the Wannier-Mott model (on r2SCAN's masses and permittivity) predicts that PbB$_{2}$Se$_{4}$ [No. 14] (remark: by the Wannier-Mott model) has a theoretical binding energy of the exciton associated with the optical gap of 0.06 eV.